DFT results

Ba2NbTiO6 (No. 123); DFT-PBE; unit cell volume (Z = 1) 135.2 Å³
Fe4PbSi3 (No. 146); PET-OMat-S (machine-learned potential); volume of the conventional unit cell (hexagonal axes) 313.7 Å³; number of formula units Z 3; volume per atom 13.07 Å³
KSnBi (No. 186); PET-OMAD-S (machine-learned potential); unit cell volume (Z = 2) 225.7 Å³
In3Al2As3Bi2 (R3m); PET-OMat-S (machine-learned potential); cell volume (hexagonal axes) 931.4 Å³; number of atoms in the cell 30
VSiC2 (No. 186); PET-OMat-S (machine-learned potential); cell volume V 89.00 Å³; number of formula units Z 2; volume per atom 11.13 Å³
SiPb (I-4m2); SCAN; volume of the unit cell 94.87 Å³; number of formula units Z 2
CdZn3Se4 (No. 215); DFT (r2SCAN); conventional cell volume (8 atoms) 193.4 Å³
Tc2AlSi2 (No. 139); DFT (r2SCAN); unit cell volume 132.0 Å³; number of atoms in the cell 10; volume per atom 13.20 Å³